First-principles data

* Ti2NiSi6 [No. 139]: PET-OMat-S (machine-learned potential) volume of the conventional unit cell 275.3 Å³, number of formula units Z 2
* pyrochlore ytterbium titanate: BEEF-vdW cell volume V (Z = 8) 1054 Å³
* Ti3NbCN3 [Cm]: PBEsol volume of the conventional unit cell 156.2 Å³, number of formula units Z 2
* CsAsF6 (cesium hexafluoroarsenate) [No. 148]: PET-OMAD-S (machine-learned potential) volume of the conventional unit cell (hexagonal axes, Z = 3) 426.5 Å³
* Hf2NbSb [No. 123]: HISS volume of the unit cell 81.98 Å³, number of atoms in the cell 4, volume per atom 20.50 Å³
* Hg2CdGeF6 [C2/m]: r2SCAN+rVV10 conventional cell volume (20 atoms) 331.0 Å³
* Nb2VIr [No. 40]: r2SCAN volume of the conventional unit cell 254.8 Å³, number of atoms in the cell 16
* Zn2AlVN4 [Pc]: r2SCAN cell volume V 179.0 Å³, number of atoms in the cell 16, volume per atom 11.19 Å³
* WSTe [No. 160]: r2SCAN+D3(BJ) cell volume (hexagonal axes) 192.4 Å³, number of atoms in the cell 9
* MnAsPO6 [No. 149]: PBEsol cell volume V (9 atoms) 88.80 Å³
* sodalite-type tetracalcium trialuminate: r2SCAN+rVV10 unit cell volume (Z = 2) 675.7 Å³
* monteponite (cadmium oxide): rSCAN volume of the unit cell (Z = 4) 105.0 Å³
* Mg2In5Bi [No. 55]: PBEsol unit cell volume (Z = 2) 398.3 Å³
* FeIn2Se4 (iron indium selenide) [No. 121]: r2SCAN unit cell volume 390.9 Å³, number of formula units Z 2
* CaIn2O4 [Fd-3m]: r2SCAN unit cell volume 799.1 Å³, number of formula units Z 8, volume per atom 14.27 Å³
* ordered AuIn0.5Al0.5Se2 [No. 82]: PBEsol unit-cell volume (16 atoms) 406.9 Å³
* MgZn3Te4 [P-43m]: PBEsol cell volume V 233.8 Å³, number of formula units Z 1
* VSb7As24Te48 [No. 8]: r2SCAN+rVV10 unit cell volume 4963 Å³, number of formula units Z 2
* LaScO3 (lanthanum scandate) [No. 156]: PBE unit-cell volume (Z = 1) 70.89 Å³
* Cs2AuBr [Fm-3m]: vdW-DF-cx unit-cell volume 573.8 Å³, number of atoms in the cell 16
* ordered Cd0.5Hg0.5Te [No. 160]: r2SCAN conventional cell volume (hexagonal axes) 424.9 Å³, number of atoms in the cell 12, volume per atom 35.41 Å³
* Td-tungsten ditelluride: MS2 cell volume 324.0 Å³, number of atoms in the cell 12, volume per atom 27.00 Å³
* Cd6MnO8 [No. 225]: r2SCAN volume of the unit cell (Z = 4) 793.8 Å³, volume per atom 13.23 Å³
* ZnTe (zinc telluride) [No. 186]: Stillinger-Weber (force field) unit-cell volume 227.1 Å³, number of formula units Z 4
* AuMnSb [P4/nmm]: r2SCAN (remark: not the ground state; doubtful) unit cell volume (Z = 2) 137.1 Å³
* TlTc2O8 [No. 2]: r2SCAN+rVV10 unit-cell volume (Z = 2) 359.0 Å³
* NaSrP [No. 189]: r2SCAN+rVV10 unit cell volume 225.5 Å³, number of atoms in the cell 9
* NiCuAl2 [No. 10]: EAM (force field) (remark: doubtful: it relaxed to a cell whose proportions differ from the given one's by over 8%) unit-cell volume (4 atoms) 56.67 Å³
* Zr3Mo2N5 [No. 166]: PBEsol volume of the unit cell (hexagonal axes) 329.1 Å³, number of formula units Z 3, volume per atom 10.97 Å³
* Ge6TeSe3S2 [No. 1]: SevenNet-l3i5 (machine-learned potential) volume of the unit cell 292.4 Å³, number of formula units Z 1, volume per atom 24.36 Å³
* TlSrSmBr6 [No. 163]: r2SCAN+rVV10 unit cell volume (18 atoms) 681.1 Å³, volume per atom 37.84 Å³
* CaLu2ZrN4 [No. 65]: r2SCANh unit cell volume 212.3 Å³, number of formula units Z 2